Calculated properties

| Crystal | Symmetry | Case | experiment | Method | Remark | Result |
|---|---|---|---|---|---|---|
| melt-quenched amorphous Zr$_{22.2}$Ta$_{9.5}$O$_{68.3}$ | - | - | - | r2SCAN with HSE06's shift | a learned potential made the glass | theoretical Tauc gap 4.844 eV; refractive index at 633 nm 2.171 |
| HfScZn$_{2}$ | Fm-3m | - | - | LDA | - | volume 16.9 Å³/atom |
| rhombohedral NdRbTe2 | #166 | - | - | r2SCAN+rVV10 | - | rms displacement at 298 K (Rb, c) 0.129 Å; rms displacement at 298 K (Rb, perpendicular to c) 0.147 Å; rms displacement at 298 K (Nd, c) 0.119 Å; rms displacement at 298 K (Nd, perpendicular to c) 0.104 Å; rms displacement at 298 K (Te, c) 0.111 Å; rms displacement at 298 K (Te, perpendicular to c) 0.111 Å |
| orthorhombic YVO$_{3}$ | - | arsenic on the oxygen site ($\mathrm{As_{O}}$) (4-fold site), 1/24 substitution | - | r²SCAN | - | lattice constant a 5.587 Å; lattice constant b 7.796 Å; lattice constant c 5.343 Å; mean distance from the doped site to its 4 nearest neighbours 2.470 Å; change in volume per atom 3.673 % |
| amorphous Si59Ba18P16Ge7 oxide | - | - | - | r²SCAN | a learned potential made the glass | static dielectric constant 6.542 |
| TiCoNiCu | F-43m | - | - | r²SCAN | - | energy of formation -0.21 eV/atom |
| perovskite CaZrS3 | Pnma | Ca vacancy | - | r2SCAN with HSE06 band edges | further charges may be stable | transition level above valence band (+4/+2) 0.20 eV; transition level below conduction band (+4/+2) 1.82 eV |
| Hf3VS8 | C2/m | - | - | r2SCAN+rVV10 | - | net moment 0.08 μB/atom |
| Bi2Te3-type indium(III) telluride | - | +4.5% strain along [11-20], no Poisson relaxation | - | TM | - | density of states within about 0.2 eV of the Fermi level 0.274 states/eV per atom |
| Se$_{2}$S | C2 | - | - | r2SCAN and r2SCAN+rVV10 | signs depend on the cell's orientation | ions' part of the Pockels coefficient (r61) -2.41 pm/V; ions' part of the Pockels coefficient (r12) -2.03 pm/V; ions' part of the Pockels coefficient (r22) -0.92 pm/V; ions' part of the Pockels coefficient (r43) -1.24 pm/V; ions' part of the Pockels coefficient (r63) -1.57 pm/V; ions' part of the Pockels coefficient (r32) -0.41 pm/V |
| NaYZn(SO$_{4}$)$_{3}$ | R3c | - | - | r²SCAN | - | nearest neighbours (S–O) 1.47 Å; nearest neighbours (Zn–O) 2.09 Å; nearest neighbours (Y–O) 2.17 Å; nearest neighbours (Na–O) 2.36 Å |
| Pt$_{6}$CuGa | Fm-3m | - | - | r²SCAN | - | states at the Fermi level per eV per atom of its element (Pt 5d) 0.93; states at the Fermi level per eV per atom of its element (Cu 3d) 0.57; states at the Fermi level per eV per atom of its element (Ga 4s) 0.47; states at the Fermi level per eV per atom of its element (Ga 4p) 0.10 |
| HoAuSn | P6$_{3}$mc | - | - | r²SCAN | metallic, and in good metals electrons carry most of the heat | bulk over shear modulus 1.85; longitudinal sound speed 3.63 km/s; transverse sound speed 2.04 km/s; mean sound speed 2.27 km/s; Debye temperature 237 K; minimum lattice thermal conductivity 0.53 W/(m K) |
| MoF$_{5}$ (molybdenum pentafluoride) | C2/c | - | MoF5 (C2/m): formation enthalpy = -1385 kJ/mol | r2SCAN+U+rVV10 | - | energy of formation -2.56 eV/atom |
| Sc$_{3}$Pd$_{4}$Zn | R-3m | - | - | r²SCAN | - | plasma frequency 5.36 eV; rms Fermi velocity 5.64 ×10⁵ m/s; resistivity times mean free path 10.2 ×10⁻¹⁶ Ω m²; lowest plasma frequency 5.28 eV; highest plasma frequency 5.53 eV; resistivity times mean free path along best axis 9.79 ×10⁻¹⁶ Ω m² |
| Mg2CdSc6In3 | C2/m | - | - | PBEsol | - | bulk modulus 67 GPa |
| SrB$_{12}$H$_{12}$ (strontium dodecahydro-closo-dodecaborate) | P31c | (11-20) facet, terminated by H (out of BH$_{2}$) over H (out of BH), H, B (out of BH), BH, B, BH (out of BH$_{2}$) and BH, from the bulk band edges | - | HSE06 | - | surface electron affinity 1.47 eV |
| A15 Mo$_{3}$Al | - | - | - | LDA | - | volume 14.7 Å³/atom |
| Pt2Si | I4/mmm | at 300 K | - | r²SCAN | - | median speed (heat carriers along the best direction) 1.7 km/s; median lifetime (heat carriers along the best direction) 14 ps |
| triclinic C13H7CdNO5 | P-1 | - | - | r2SCAN+rVV10 | - | bulk modulus 26 GPa |
| CaI2 | P-3m1 | at 300 K | - | r2SCAN+rVV10 | - | frequency below which heat is carried (50%) 38 cm-1; frequency below which heat is carried (90%) 78 cm-1 |
| Rh$_{4}$AsP | R-3m | - | - | r²SCAN | - | mean interband ε2 from 800 to 2500 nm 15 |
| BaFeO$_{3}$ | Cmcm | - | - | r2SCAN+U | - | field gradient Vzz (Ba) 12.2 ×10²¹ V/m²; field gradient's asymmetry (Ba) 0.35; quadrupole coupling size (Ba) 69.6 MHz; highest NQR line (Ba) 35.5 MHz; field gradient Vzz (Fe) 15.8 ×10²¹ V/m²; field gradient's asymmetry (Fe) 0.10 |
| Ba2SnS4 | P21/c | holes | - | r2SCAN with spin–orbit coupling | - | Seebeck coefficient at 900 K (doping 1e+18 per cm³) 741 μV/K; Seebeck coefficient at 900 K (doping 1e+19 per cm³) 542 μV/K; Seebeck coefficient at 900 K (doping 1e+20 per cm³) 343 μV/K; Seebeck coefficient at 900 K (doping 1e+21 per cm³) 137 μV/K |